Calculated properties

PBE predicts that fluorite-type PtAl2 (space group Fm-3m, cubic) has an electronic density of states near the Fermi level (within about 0.2 eV) of 0.397 states/eV per atom and an average band velocity magnitude at EF of 9.954 10⁵ m/s. r2SCAN predicts that the (001) face of beta-tin Si (film thickness 10.5 Å) has an electronic density of states near the Fermi level (within about 0.2 eV) of 0.319 states/eV per atom. r²SCAN+rVV10 predicts that Heusler TiPd2Sn (space group Fm-3m) has an electronic density of states near the Fermi level (within about 0.2 eV) of 0.582 states/eV per atom and an average band velocity magnitude at EF of 3.719 10⁵ m/s. PBEsol gives A15 Zr3Au an electronic density of states near the Fermi level (within about 0.2 eV) of 1.053 states/eV per atom. LDA gives L12 Ni3Ge (at the lattice parameters of Ni3Si) (remark: doubtful: the average over energy may be far from the value at the Fermi level itself, and can even change the other way) an electronic density of states near the Fermi level (within about 0.2 eV) of 0.514 states/eV per atom and an average band velocity magnitude at EF of 1.574 10⁵ m/s. PBEsol gives PdTi (space group P4/mmm) (on the lattice of PdCd) an electronic density of states near the Fermi level (within about 0.2 eV) of 1.540 states/eV per atom, an average band velocity magnitude at EF of 3.235 10⁵ m/s, a single-crystal elastic constant C11 of 80.44 GPa, a single-crystal elastic constant C12 of 90.01 GPa, a single-crystal elastic constant C13 of 118.4 GPa and a single-crystal elastic constant C33 of 142.8 GPa. PBEsol gives Ag1 Ga1 (space group P-6m2, hexagonal) (remark: doubtful) an electronic density of states near the Fermi level (within about 0.2 eV) of 0.245 states/eV per atom. r2SCAN predicts that Ge1 Si4 Sn3 (space group Cm, monoclinic) (+2% uniaxial strain parallel to [100]) has an electronic density of states near the Fermi level (within about 0.2 eV) of 0.016 states/eV per atom, an energy relative to the unstrained structure of 3.463 meV per atom and a longitudinal stress in uniaxial tension (+) or compression (−) of 2.198 GPa.